First-principles data

Q: What does hybrid DFT (HSE06) give for PuSe2Cl4 [P-1, triclinic]?
A: The calculated band gap is 0.00 eV.

Q: What does r²SCAN+rVV10 give for TeOF2 [Pnna, orthorhombic]?
A: The principal component of the electric field gradient at the tellurium site is -42.6 ×10²¹ V/m², the Te-site field-gradient asymmetry parameter is 0.26, the principal component of the electric field gradient at the oxygen site is 15.0 ×10²¹ V/m², the O-site field-gradient asymmetry parameter is 0.38, the modulus of the oxygen nuclear quadrupole coupling e²Qq/h is 9.28 MHz and the position of the highest-frequency peak in the oxygen NQR spectrum is 2.71 MHz.

Task: estimate the DFT (r2SCAN) result for the AlNaKRbH2F4(111) surface [P42/mmc, tetragonal].
Answer: specific surface energy 0.50 J m-2

Task: estimate the DFT (r2SCAN) result for Pr4O5Te [P-3m1, trigonal] (remark: 4f moments left out).
Answer: net magnetic moment μ 0.00 μB/atom

Q: What does DFT (r2SCAN) give for Au2Ni8Fe [C2/m, monoclinic] (on the lattice of FeNi8Cu2)?
A: The calculated band gap is 0.00 eV.

Task: estimate the DFT (r2SCAN) result for Cs4Al3Ti4BO16 [I-42m].
Answer: net magnetic moment μ 0.00 μB/atom

Q: What does DFT (r2SCAN) give for PtRh6V2 [C2/m, monoclinic]?
A: The product of resistivity and electron mean free path along the least favourable axis is 13.3 ×10⁻¹⁶ Ω m².

Q: What does DFT (r2SCAN) give for RuFeMnV [F-43m, cubic]?
A: The volume-normalized absorption cross section of a small nanosphere in water (400–700 nm) is 8.9 μm²/μm³ and the volume-normalized absorption cross section of a small nanosphere in water (700–1350 nm) is 2.8 μm²/μm³.